Calculated properties

La<sub>2</sub>Y<sub>2</sub>Ge<sub>2</sub>O [I4/mmm]; MACE-MPA-0 (machine-learned potential) (remark: without LO-TO splitting); ω<sub>max</sub>(Γ) 387 cm⁻¹
YSH [P6<sub>3</sub>/mmc], under biaxial strain of +1% in the (11-20) plane; PET-OMat-S (machine-learned potential) (remark: without LO-TO splitting); ω<sub>max</sub>(Γ) 1165 cm⁻¹
K2FeP2S6 [P21/c]; r²SCAN (remark: without LO-TO splitting); ω<sub>max</sub>(Γ) 609 cm⁻¹
antifluorite Rb<sub>2</sub>S; r2SCAN+rVV10 (remark: without LO-TO splitting); ω<sub>max</sub>(Γ) 155 cm⁻¹
HfZrZnIn [P4mm]; PBEsol (remark: without LO-TO splitting); ω<sub>max</sub>(Γ) 199 cm⁻¹
ZnHfN2 [I-42d]; r2SCAN+D3(BJ) (remark: without LO-TO splitting); ω<sub>max</sub>(Γ) 758 cm⁻¹
ordered CdTe<sub>0.5</sub>S<sub>0.5</sub> [R3m]; r2SCAN+rVV10 (remark: without LO-TO splitting); ω<sub>max</sub>(Γ) 261 cm⁻¹
YPb2BiO6 [C2/m]; PBEsol (remark: without LO-TO splitting); ω<sub>max</sub>(Γ) 649 cm⁻¹
KAgTiF<sub>6</sub> [P312]; PBEsol (remark: without LO-TO splitting); ω<sub>max</sub>(Γ) 575 cm⁻¹
In<sub>3</sub>GaAs<sub>3</sub>Sb [Pm]; PBEsol (remark: without LO-TO splitting); ω<sub>max</sub>(Γ) 223 cm⁻¹
AgAuF<sub>5</sub> [P-1]; r²SCAN (remark: without LO-TO splitting); ω<sub>max</sub>(Γ) 579 cm⁻¹
GeSi<sub>5</sub> [P-3m1], +2% [0001] uniaxial strain; CHGNet 0.3.0 (machine-learned potential) (remark: without LO-TO splitting); ω<sub>max</sub>(Γ) 400 cm⁻¹
MgHfN2 [R-3m]; PBEsol (remark: without LO-TO splitting); ω<sub>max</sub>(Γ) 649 cm⁻¹
Zn2WO4 [C2/c]; r2SCAN+U (remark: without LO-TO splitting); ω<sub>max</sub>(Γ) 877 cm⁻¹
Ba<sub>3</sub>Fe<sub>2</sub>ZrO<sub>9</sub> [P-3m1]; r2SCAN+U (remark: has imaginary modes; without LO-TO splitting); ω<sub>max</sub>(Γ) 724 cm⁻¹
BaCaPdO<sub>3</sub> [C2/m]; r²SCAN (remark: without LO-TO splitting); ω<sub>max</sub>(Γ) 624 cm⁻¹
NaYRuH6 [F-43m]; HSE06 (remark: without LO-TO splitting); ω<sub>max</sub>(Γ) 1892 cm⁻¹
InAl<sub>3</sub>AsBi<sub>3</sub> [Amm2]; PBEsol+SOC (remark: without LO-TO splitting); ω<sub>max</sub>(Γ) 311 cm⁻¹
Rh3NiGa2 [P-3m1], +2.25% shear strain between [0001] and [11-20]; PBEsol (remark: without LO-TO splitting); ω<sub>max</sub>(Γ) 248 cm⁻¹
CuSc<sub>3</sub>N<sub>2</sub>S<sub>2</sub> [P-4m2]; PBEsol (remark: without LO-TO splitting); ω<sub>max</sub>(Γ) 541 cm⁻¹
TiRh2Al3 [P4/mmm], +0.75% biaxial strain in the (001) plane; HSE06 (remark: without LO-TO splitting); ω<sub>max</sub>(Γ) 404 cm⁻¹
ZrRuFePb [F-43m]; optPBE-vdW (remark: without LO-TO splitting); ω<sub>max</sub>(Γ) 196 cm⁻¹
MnVSbO6 [Pbcn]; r2SCAN+U (remark: without LO-TO splitting); ω<sub>max</sub>(Γ) 846 cm⁻¹
Sr<sub>5</sub>EuMg<sub>2</sub>Ag<sub>4</sub> [I4/mmm]; SevenNet-l3i5 (machine-learned potential) (remark: without LO-TO splitting); ω<sub>max</sub>(Γ) 144 cm⁻¹